At the r2SCAN meta-GGA level, rock-salt germanium(II) telluride shows a cell volume V of 213.4 Å³, a number of atoms in the cell of 8 and a volume per atom of 26.68 Å³. At the Stillinger-Weber (force field) level, Cd3ZnTe2Se2 in Cmm2 shows a unit cell volume of 469.3 Å³, a number of formula units Z of 2 and a volume per atom of 29.33 Å³. At the SevenNet-0+D3(BJ) (machine-learned potential) level, InS in P-6m2 shows a volume of the unit cell (Z = 4) of 208.3 Å³. According to r2SCAN meta-GGA, LaZnPO in P4/nmm has a conventional cell volume of 144.9 Å³ and a number of formula units Z of 2.